r2SCAN+rVV10 run on GaAsO3 in R-3, orbitals: As Ga O finished: monolayer VBM O(p) fraction = 63 %, relative As-s weight at the conduction band edge of the isolated layer = 0.0 %, As p-orbital character of the CBM in the freestanding monolayer = 52 %, relative Ga-s weight at the conduction band edge of the isolated layer = 23 %, Ga p-orbital character of the CBM in the freestanding monolayer = 0.0 %, relative O-s weight at the conduction band edge of the isolated layer = 9 %